PET-OMat-S (machine-learned potential) run on hexagonal titanium monosulphide (No. 187) finished: unit cell volume (Z = 1) = 29.83 Å³
r2SCAN run on monoclinic lead thiohypodiphosphate (No. 14) finished: volume of the conventional unit cell = 477.4 Å³, number of formula units Z = 2
r2SCAN run on NaEr(PO4)F (C2/m) finished: unit cell volume = 374.7 Å³, number of atoms in the cell = 32
LDA run on LaIrAl5 (P4/mmm) finished: unit-cell volume = 131.2 Å³, number of formula units Z = 1
PBE run on rhombohedral VFe2Ni (No. 166) finished: unit cell volume (hexagonal axes) = 412.6 Å³, number of atoms in the cell = 36
r2SCAN+U run on Cu2(NH3)4SO4 (I-4) finished: unit cell volume (46 atoms) = 447.1 Å³
PBE run on orthorhombic KAs (No. 19) finished: volume of the conventional unit cell = 523.0 Å³, number of formula units Z = 8
MACE-MPA-0 (machine-learned potential) run on tetragonal PtNiAl4 (No. 97) finished: cell volume = 182.5 Å³, number of formula units Z = 2, volume per atom = 15.21 Å³